DFT results

With r2SCAN meta-GGA, we obtain for Ag3 Au2 Pt2 (C2/m, #12) a unit cell volume of 233.2 Å³ and a number of atoms in the cell of 14.